NaBa2ReO6 (R-3) was studied in DFT (PBE), where its net spin moment equals 0.00 μB/atom.
Si2N2O (Cmc21) (at 1.5 GPa) was studied in DFT (PBEsol), where its lowest zone-centre optic mode frequency (negative when imaginary) equals 184.9 1/cm, its Tr(κL)/3 at room temperature equals 76.36 W/m·K and its orientation-averaged phonon thermal conductivity at room temperature for isotopically pure material equals 77.50 W/m·K.